Computed values

Calculations on orthorhombic RhSbO4 in Cmmm, orthorhombic with r²SCAN yield a mean atomic volume of 11.1 A^3/atom. Calculations on Be2Si in Fm-3m with PBE yield a formation energy from the elements of 0.24 eV atom⁻¹. Calculations on Na2CS3 in P-62m with HSE06 yield a theoretical band-gap energy of 1.22 eV. Calculations on tetragonal Ag2TcSc2 in I4/mmm, tetragonal (pair: Ag Tc) with PET-MAD scaled to r2SCAN, in a cluster expansion on structures that the potential relaxed and DFT didn't (remark: or higher) yield an order–disorder transition temperature from an MLIP-based cluster expansion scaled to DFT of 4000 K and an onset temperature of the fully disordered phase (DFT-scaled ML-potential cluster expansion) of 4000 K. With PBE, we obtain for the (0001) surface of hcp Sc in P63/mmc (5.1 Å film) an average DOS within approximately ±0.2 eV of the Fermi level of 2.965 states/eV per atom. Calculations on δ-CuTi with PBEsol yield a bulk modulus B of 140 GPa. With r²SCAN, we obtain for K2CoO2 in P21/c a magnetic moment per atom of 0.00 Bohr magnetons per atom. With r²SCAN, we obtain for hcp zinc metal in P63/mmc, hexagonal (under 15 GPa) an electron-phonon resistivity at 300 K of 3.4 micro-ohm cm. In the lab, Zn (P63/mmc) at ambient pressure shows a resistivity of 5.92 μΩ cm (298 K, conductivity). Calculations on Lu4(CN2)3Cl6 in P1 with PBE yield a mass per unit volume of 3.97 g/cc, a formation energy with respect to competing phases of 6 meV atom⁻¹ and an atomisation energy per atom of 5.64 eV atom⁻¹. Calculations on NaMgAs in P4/nmm (-1.5% uniaxial strain along [100]) with r²SCAN yield a lowest optical phonon frequency at Γ (imaginary shown as negative) of 83.98 cm⁻¹, a direction-averaged optical dielectric constant of 6.652 and a static refractive index n(0) averaged over directions of 2.579. Calculations on TiNb2 in P-3m1 with PBEsol yield an electron-phonon resistivity at 300 K of 51.9 micro-ohm cm. With PBEsol, we obtain for rhombohedral CoLiSe2 in R-3m, rhombohedral a bulk modulus B of 63 GPa. With PBE, we obtain for cubic Al4Ir3Mo in Im-3m, cubic a mass per unit volume of 11.51 g/cc, a formation energy with respect to competing phases of 124 meV atom⁻¹, an atomisation energy per atom of 5.91 eV atom⁻¹ and an electronic density of states at the Fermi level N(E_F) of 0.73 per eV per atom. With HSE06, we obtain for rhombohedral RbBiF6 (rubidium hexafluorobismuthate) in R-3, rhombohedral a mean atomic volume of 27.5 A^3/atom. Calculations on tetragonal WSiAs in P4/nmm, tetragonal with PET-MAD-S 1.6 (machine-learned potential) yield a bulk modulus B of 169 GPa. With r²SCAN, we obtain for orthorhombic NiHfB2 in Pnma, orthorhombic a formation energy from the elements of -0.78 eV atom⁻¹. With PBE, we obtain for tetragonal PtCo2Fe in P4/mmm, tetragonal a mean atomic volume of 12.5 A^3/atom. Calculations on orthorhombic BaSiSe3 in Cmc21, orthorhombic with r2SCAN+rVV10 yield a formation energy from the elements of -1.33 eV atom⁻¹. With r²SCAN, we obtain for trigonal WZrSi in P3m1, trigonal a formation energy from the elements of 0.06 eV atom⁻¹. With PBE, we obtain for CeV4Si2N2 in Cmmm a shear modulus μ of 105 GPa and a Young's modulus of 264 GPa. Calculations on tetragonal PbHg2Au2 in I4/mmm, tetragonal with r²SCAN yield a magnetic moment per atom of 0.00 Bohr magnetons per atom. Calculations on tetragonal AlPt2LaGe in P4/nmm, tetragonal with r²SCAN yield a formation energy from the elements of -1.12 eV atom⁻¹. With PBE, we obtain for trigonal NbHfCN in P3m1, trigonal a mean atomic volume of 11.5 A^3/atom. With PBEsol, we obtain for cubic Cs2GeCl6 (caesium hexachlorogermanate) in Fm-3m, cubic an isotropic shear modulus μ (Hill approximation) of 6.26 GPa, a Young's modulus E in the Hill approximation of 15.94 GPa, a c11 of 18.02 GPa, a c12 of 8.48 GPa and a c44 of 7.52 GPa.